DFT results

crystal  space group  system  method  result
Eu11Zn6As12  C2/m  151Eu Mössbauer spectrum  r²SCAN+rVV10  mean isomer shift δ with respect to EuF3 -9.6 mm/s
C6Br6  No. 14  -  r²SCAN+D3(BJ)  average distance from the Br site to its first coordination shell 1.880 Å
C2H8ClN5O  No. 2  -  r²SCAN+rVV10  distance to the convex hull 189 meV atom⁻¹; cohesive energy 4.00 eV per atom; density 1.63 g/cc
hexagonal perovskite Ba5Nb4O15(0001)/trigonal TiS2(0001) heterostructure  -  -  r²SCAN+rVV10 with HSE06 band edges  valence band offset of Ba5Nb4O15 with respect to TiS2 -0.646 eV; conduction band offset of Ba5Nb4O15 with respect to TiS2 2.84 eV
Mg3Sr3Ca4Ba2  No. 12  -  optB86b-vdW  average DOS within approximately ±0.4 eV of the Fermi level 1.149 states/eV per atom
chalcopyrite ZnSiAs2  -  -  HSE06  magnetic moment 0.00 μB/atom
VLi2OF4  No. 9  -  HSE06  computed direct band gap 3.49 eV
Ba2Ge  No. 62  K substituting for Ba, direct coordinates 0.02 0.25 0.17, Wyckoff symbol 4c  HSE06  (-/0) level relative to the valence band maximum 0.00 eV; (-/0) level's depth below the conduction band minimum 0.31 eV